When ZnAuCuNi (#47) is calculated with r²SCAN, the bulk modulus B is 166 GPa.